DFT-r2SCAN predicts that N3 Nb1 Ti2 (Pmmm) has a unit cell volume of 119.5 Å³, a number of formula units Z of 2 and a volume per atom of 9.962 Å³. PET-OMAD-S (machine-learned potential) gives cadmium(II) sulfide (P42/mnm) a cell volume of 208.2 Å³ and a number of formula units Z of 4. DFT-PBEsol gives Au1 Ta5 (Cmmm) a unit-cell volume of 208.7 Å³, a number of atoms in the cell of 12 and a volume per atom of 17.39 Å³. PET-OMAD-S (machine-learned potential) gives BiInO3 (R3c) a conventional cell volume (hexagonal axes) of 430.3 Å³ and a number of formula units Z of 6. DFT-r2SCAN predicts that Ag1 Mg1 O6 Se2 (C2/m) has a cell volume V of 293.2 Å³ and a number of formula units Z of 2. DFT-PBE predicts that In1 Li2 Ni1 (F-43m) has a cell volume (16 atoms) of 240.0 Å³. PBE+U gives As5 Cr3 K1 O19 (Cm) a unit cell volume (Z = 2) of 856.2 Å³. DFT-r2SCAN predicts that B6 In2 O12 Sn1 (R-3) has a cell volume V (hexagonal axes) of 767.3 Å³ and a number of formula units Z of 3. DFT-r2SCAN predicts that B2 Ru3 Sr1 (P6/mmm) has a unit cell volume of 81.90 Å³, a number of formula units Z of 1 and a volume per atom of 13.65 Å³. rigid-ion Morse (force field) predicts that zirconium oxide (C2/m) has a volume of the unit cell (Z = 8) of 361.5 Å³. SevenNet-0 (machine-learned potential) gives MoCu2 (I4/mmm) a cell volume (Z = 2) of 79.44 Å³ and a volume per atom of 13.24 Å³. rev-vdW-DF2 predicts that S4 Te2 Ti3 (P-3m1) has a unit cell volume of 192.5 Å³ and a number of formula units Z of 1. PET-OMat-S (machine-learned potential) gives TaTi5Pt2 (P-4m2) a unit cell volume of 130.1 Å³ and a number of atoms in the cell of 8. DFT-PBEsol predicts that Hf3 Pt1 S4 Te4 (R3m) has a unit-cell volume (hexagonal axes, Z = 3) of 917.2 Å³. DFT (LDA) predicts that N6 Ta5 V1 (P-6) has a volume of the unit cell of 128.8 Å³, a number of formula units Z of 1 and a volume per atom of 10.74 Å³. PET-OMat-S (machine-learned potential) gives Hf2MgSi2 (Immm) a unit cell volume of 176.2 Å³ and a number of atoms in the cell of 10. DFT-r2SCAN predicts that Fe2 Sn1 (P-3m1) (remark: doubtful) has a unit cell volume (Z = 2) of 87.77 Å³. DFT-PBEsol predicts that KIrS2 (R3m) has a volume of the unit cell (hexagonal axes, 12 atoms) of 236.5 Å³. DFT-HSE06 gives ordered AlAs0.5Sb0.5 (P-4m2) a unit cell volume (4 atoms) of 103.9 Å³ and a volume per atom of 25.98 Å³. r2SCAN+U gives Ag1 Mo3 O14 P2 (P21/m) a volume of the unit cell (40 atoms) of 513.6 Å³ and a volume per atom of 12.84 Å³. BLYP gives B3 Co1 Ni2 (C2/m) a unit cell volume (24 atoms) of 201.1 Å³ and a volume per atom of 8.377 Å³. r2SCAN+rVV10 gives At6 K2 Pt1 (P21/c) a volume of the conventional unit cell of 711.9 Å³ and a number of atoms in the cell of 18. r2SCAN+rVV10 gives Cu2 Li1 S4 Ta1 (P-42m) a unit cell volume of 177.0 Å³ and a number of formula units Z of 1. rVV10 gives Pt3S4Se2 (P-3m1) a cell volume V of 180.7 Å³, a number of atoms in the cell of 9 and a volume per atom of 20.07 Å³. DFT-PBEsol gives As1 Ca1 La1 Se1 (R3m) a conventional cell volume (hexagonal axes) of 327.4 Å³, a number of atoms in the cell of 12 and a volume per atom of 27.28 Å³. WC predicts that C2 Ge2 Si3 Ta1 (P-4m2) has a cell volume V (Z = 1) of 116.3 Å³. PET-OMAD-S (machine-learned potential) gives alpha-trilithium antimonide a unit cell volume of 153.9 Å³ and a number of formula units Z of 2. r2SCAN+SOC predicts that Ca1 Mg5 P4 (P-3m1) has a conventional cell volume (10 atoms) of 204.9 Å³. r2SCAN+rVV10 predicts that TlYSe2 (P63/mmc) has a unit cell volume (8 atoms) of 228.3 Å³. DFT-PBEsol predicts that MgZnSSe (Cc) has a unit-cell volume of 359.4 Å³ and a number of formula units Z of 4. DFT-PBEsol gives Pb3 Se1 Te2 (P-6m2) a unit cell volume of 191.3 Å³ and a number of atoms in the cell of 6. PET-OMat-S (machine-learned potential) predicts that C3 Hf2 Mo1 (P63mc) has a cell volume of 175.9 Å³ and a number of formula units Z of 2.